yttrium oxide fluoride (P2<sub>1</sub>/c, no. 14), O vacancy; DD-RSH-CAM (remark: further charges may be stable); (-/2-) CTL above the VBM: 7.89 eV; (-/2-) CTL below the CBM: 0.72 eV
zinc-blende GaAs (F-43m), vacancy of As next to interstitial H; HSE06 (remark: v_As–H_i can rearrange into a lower defect); (2+/0) CTL above the VBM: 0.57 eV; (2+/0) CTL below the CBM: 0.78 eV
ordered MgTe<sub>0.5</sub>S<sub>0.5</sub> (P3m1, no. 156), S vacancy; r²SCAN+rVV10 with HSE06 band edges (remark: further charges may be stable); (2+/0) CTL above the VBM: 1.11 eV; (2+/0) CTL below the CBM: 1.28 eV
HfSnO<sub>4</sub> (Cmmm, no. 65), Hf interstitial; DD-RSH-CAM; (4+/2+) CTL above the VBM: 3.55 eV; (4+/2+) CTL below the CBM: 1.86 eV
ordered Ga<sub>0.25</sub>Al<sub>0.75</sub>P (P-43m, no. 215), substitutional Mg on the Ga site; HSE06; (0/-) CTL above the VBM: 0.12 eV; (0/-) CTL below the CBM: 2.19 eV
Ga<sub>7</sub>Se<sub>10</sub> (R32, no. 155), substitutional F on the Se site, Wyckoff 9d, x = 0.59, y = 0, z = 0; HSE06 (remark: further charges may be stable); (+/-) CTL above the VBM: 1.47 eV; (+/-) CTL below the CBM: 1.09 eV
BeGeN<sub>2</sub> (Pna2<sub>1</sub>, no. 33), Ge vacancy; HSE06 (remark: further charges may be stable); (4+/3+) CTL above the VBM: 0.38 eV; (4+/3+) CTL below the CBM: 4.65 eV; (3+/2+) CTL above the VBM: 0.60 eV; (3+/2+) CTL below the CBM: 4.43 eV; (2+/+) CTL above the VBM: 1.29 eV; (2+/+) CTL below the CBM: 3.74 eV
disilicon dinitride oxide (Cmc2<sub>1</sub>, no. 36), complex formed by substitutional P on the Si site and substitutional F on the O site; PBE0 (remark: some electrons of F_O–P_Si(-4) may be the host's own; F_O–P_Si(-4) may not be converged); (2-/4-) CTL above the VBM: 6.36 eV
fergusonite LaNbO4 (C2/c), Cr on Nb's site; HSE06; (+/0) CTL above the VBM: 2.05 eV; (+/0) CTL below the CBM: 3.32 eV; (0/-) CTL above the VBM: 2.60 eV; (0/-) CTL below the CBM: 2.76 eV; (-/2-) CTL above the VBM: 3.83 eV; (-/2-) CTL below the CBM: 1.54 eV
AgHg<sub>2</sub>GaS<sub>4</sub> (I-42m, no. 121), substitutional N on the S site; r²SCAN with HSE06 band edges; (3+/2+) CTL above the VBM: 0.07 eV; (3+/2+) CTL below the CBM: 1.12 eV; (0/-) CTL above the VBM: 0.50 eV; (0/-) CTL below the CBM: 0.69 eV
Zn2SiO4 (I-42d), interstitial Zn; r²SCAN with HSE06 band edges (remark: further charges may be stable); (2+/+) CTL above the VBM: 3.85 eV; (2+/+) CTL below the CBM: 0.89 eV; (+/0) CTL above the VBM: 4.09 eV; (+/0) CTL below the CBM: 0.65 eV
CaGe4O9 (C2), Ge vacancy, site 4c at 0.22 0.29 0.32; r²SCAN with HSE06 band edges (remark: further charges may be stable); (-/2-) CTL above the VBM: 2.95 eV; (-/2-) CTL below the CBM: 2.21 eV; (2-/3-) CTL above the VBM: 3.17 eV; (2-/3-) CTL below the CBM: 2.00 eV; (3-/4-) CTL above the VBM: 3.20 eV; (3-/4-) CTL below the CBM: 1.97 eV
KSnO(PO4) (Pna21), N on O's site, site 4a at 0.01 0.49 0.42; HSE06; (2+/+) CTL above the VBM: 1.10 eV; (2+/+) CTL below the CBM: 4.08 eV; (+/0) CTL above the VBM: 1.66 eV; (+/0) CTL below the CBM: 3.52 eV; (0/-) CTL above the VBM: 2.58 eV; (0/-) CTL below the CBM: 2.60 eV
glassy HfO<sub>2</sub>, substitutional P on the O site, site-to-site average; r2SCAN (remark: the same calculation in HSE06 failed its lab check; a learned potential made the glass); (+/0) CTL above the VBM: 3.21 eV; (0/-) CTL above the VBM: 2.20 eV; (+/-) CTL above the VBM: 2.71 eV
magnesium ditantalate (Pbcn, no. 60), substitutional W on the Ta site; HSE06; (2-/3-) CTL above the VBM: 5.42 eV; (2-/3-) CTL below the CBM: 0.33 eV
CuBS2 (I-42d), interstitial H; HSE06; (+/-) CTL above the VBM: 1.08 eV; (+/-) CTL below the CBM: 1.68 eV
PZT 75/25 (Cm, no. 8), O vacancy, on the 2a site, fractional coordinates 0.2, 0, 0.1; r²SCAN with HSE06 band edges (remark: further charges may be stable; The perfect crystal gains by a distortion that a defect or a carrier set off in another calculation, so it is probably unstable at 0 K, and these numbers are for the undistorted form); (2+/0) CTL above the VBM: 2.80 eV; (2+/0) CTL below the CBM: 1.18 eV
Mg<sub>2</sub>Ti<sub>3</sub>O<sub>8</sub> (P6<sub>3</sub>mc, no. 186), Mg vacancy, on the 2b lattice site, (x, y, z) = (1/3, 2/3, 0); HSE06; (4+/3+) CTL above the VBM: 1.07 eV; (4+/3+) CTL below the CBM: 3.32 eV; (3+/2+) CTL above the VBM: 1.49 eV; (3+/2+) CTL below the CBM: 2.91 eV; (2+/2-) CTL above the VBM: 1.61 eV; (2+/2-) CTL below the CBM: 2.78 eV
Cu2S (P43212), N on S's site; r²SCAN with HSE06 band edges; (0/-) CTL above the VBM: 0.09 eV; (0/-) CTL below the CBM: 1.64 eV
ordered Mg<sub>0.5</sub>Hg<sub>0.5</sub>O (R-3m, no. 166), substitutional La on the Hg site; DD-RSH-CAM (remark: further charges may be stable); (2+/+) CTL above the VBM: 0.68 eV; (2+/+) CTL below the CBM: 3.62 eV; (+/0) CTL above the VBM: 3.58 eV; (+/0) CTL below the CBM: 0.73 eV
4H-carborundum (P6<sub>3</sub>mc, no. 186), Si vacancy, on the 2a site, fractional coordinates 0, 0, 0; HSE06; (2+/+) CTL above the VBM: 1.38 eV; (2+/+) CTL below the CBM: 1.76 eV; (-/2-) CTL above the VBM: 2.39 eV; (-/2-) CTL below the CBM: 0.75 eV; (2-/3-) CTL above the VBM: 2.75 eV; (2-/3-) CTL below the CBM: 0.39 eV
Li<sub>2</sub>Mg<sub>2</sub>(SO<sub>4</sub>)<sub>3</sub> (Pbcn, no. 60), Li-on-Mg antisite defect; HSE06 (remark: further charges may be stable); (0/-) CTL above the VBM: 0.77 eV; (0/-) CTL below the CBM: 7.00 eV
ordered In<sub>1.5</sub>Ga<sub>0.5</sub>O<sub>3</sub> (R-3, no. 148), substitutional Si on the Ga site, on the 3a site, fractional coordinates 0, 0, 0; r²SCAN with HSE06 band edges; (+/0) CTL above the VBM: 2.97 eV; (+/0) CTL below the CBM: 0.02 eV
Sr2GaTaO6 (I4/m), Ga on Sr's site; r²SCAN with HSE06 band edges; (+/-) CTL above the VBM: 2.91 eV; (+/-) CTL below the CBM: 2.75 eV